Computed values

Q: What does rev-vdW-DF2 give for fluorite CeO<sub>2</sub>?
A: The frequency of the q = 0 transverse optical mode is 274 cm-1.
In experiments on it, the zone-centre TO phonon is 275 cm⁻¹ (F1u mode).

Task: estimate the PBE+D3 result for pyrochlore Y<sub>2</sub>Ti<sub>2</sub>O<sub>7</sub> (remark: the highest polar mode's).
Answer: frequency of the q = 0 transverse optical mode 528 cm-1

Task: estimate the revPBE+D3 result for 1T-ZrS2 (P-3m1) (remark: the highest polar mode's).
Answer: frequency of the q = 0 transverse optical mode 330 cm-1

Q: What does revPBE give for sphalerite (ZnS)?
A: The frequency of the q = 0 transverse optical mode is 250 cm-1.
As measured, it has a zone-centre TO phonon of 274 cm⁻¹ (cubic, 300 K).